Calculated properties

Ni2ZnP2 [C2/m]
functional: r2SCAN
plasma frequency: 4.97 eV
rms Fermi velocity: 5.44 ×10⁵ m/s
resistivity times mean free path: 11.5 ×10⁻¹⁶ Ω m²
lowest plasma frequency: 4.13 eV
highest plasma frequency: 5.39 eV
resistivity times mean free path along best axis: 9.56 ×10⁻¹⁶ Ω m²

Pd5In2Sn [I4/mmm]
functional: r2SCAN
interband ε2 (3 eV): 8.8
interband ε2 (5 eV): 7.0

Mn3Nb6O11 [P-3m1], start: r²SCAN
functional: G0W0 from r2SCAN
band gap by G0W0 from r2SCAN: 1.15 eV
least direct gap within one spin by G0W0 from r2SCAN: 1.52 eV
splitting of the conduction edge between the spins by G0W0 from r2SCAN: 0.00 eV
splitting of the valence edge between the spins by G0W0 from r2SCAN: 0.00 eV

thallium magnesium uranium telluride Tl3Mg2UTe6 [C2/m]
functional: r2SCAN+rVV10
calculated least direct gap: 0.78 eV
calculated band gap with spin-orbit coupling: 0.58 eV

Cmcm NiB(110) on R-3c AlF3(11-20)
functional: r2SCAN+rVV10
shortest distance across: 2.11 Å
interface dipole: -0.818 eV

Pt2PdNi3 [P2/m]
functional: EAM (force field)
bulk modulus: 204 GPa

Sr4OBr6 [P63mc]
functional: r2SCAN and r2SCAN+rVV10
highest polar longitudinal frequency: 396 cm-1

LaSiH [Cmcm]
functional: HSE06
density: 5.22 g/cm³
energy above competing phases: -75 meV/atom